First-principles data

PdTe₂Cl₆ [#2] / HSE06 / calculated smallest direct gap: 2.66 eV / calculated SOC-corrected band gap: 2.03 eV